r2SCAN gives Hf6CoAl2 [P-62m] a DOS at E_F with SOC of 0.97 per eV per atom and a cohesive energy with SOC of 5.67 eV atom⁻¹.
r2SCAN gives InZn4Au3Sr2 [#115] a DOS at E_F with SOC of 0.48 per eV per atom.
r2SCAN predicts that Mo14WNb [#123] has a DOS at E_F with SOC of 0.45 per eV per atom.
r2SCAN+rVV10 predicts that Bi4Au2Pt [#65] has a DOS at E_F with SOC of 0.44 per eV per atom.
r2SCAN gives Au4CuMn [#12] a DOS at E_F with SOC of 0.35 per eV per atom.
r2SCAN gives CrTa5 [#12] a DOS at E_F with SOC of 1.12 per eV per atom and a cohesive energy with SOC of 6.78 eV atom⁻¹.
r2SCAN gives CaLaAu2 [P21/m] a DOS at E_F with SOC of 0.76 per eV per atom.
r2SCAN gives AgPtZr [#107] a DOS at E_F with SOC of 0.37 per eV per atom.